First-principles data

A two-dimensional crystal of BaSe2O5 (barium pyroselenite) in #15 (1 layer thick) was studied in r²SCAN+D3(BJ), where its cleavage energy equals 0.36 J m⁻². A sheet of NdBr3 in Cmcm (2 layers) was studied in r²SCAN+D3(BJ) (remark: doubtful: the reference from which the result counts may be unsound), where its cleavage energy equals 0.16 J m⁻². Within r²SCAN+rVV10, a sheet of SrGe2P2 in R-3m (2 layers) is found to have a cleavage energy of 0.80 J m⁻². A two-dimensional crystal of 1T-palladium diselenide (2-layer) was studied in rVV10, where its cleavage energy equals 0.75 J m⁻². Within LDA, a two-dimensional crystal of PdLi2Br6 in #162 (2-layer) is found to have a cleavage energy of 0.10 J m⁻². A two-dimensional crystal of NbS2 (niobium(IV) sulfide) in #166 (4-layer) was studied in r²SCAN+D3(BJ), where its cleavage energy equals 0.46 J m⁻². Within rev-vdW-DF2, a two-dimensional crystal of TiZrS2Se2 in #10 (2-layer) is found to have a cleavage energy of 0.36 J m⁻². Within r²SCAN+D4, a two-dimensional crystal of In2BiSbTe6 in #6 (2-layer) is found to have a cleavage energy of 0.26 J m⁻². Within r²SCAN+D3(BJ), a sheet of PdSnSe4 in P2/m (3 layers) is found to have a cleavage energy of 0.43 J m⁻². Within r²SCAN+D3(BJ), a two-dimensional crystal of Ga2RaBr6 in #146 (4-layer) is found to have a cleavage energy of 0.15 J m⁻².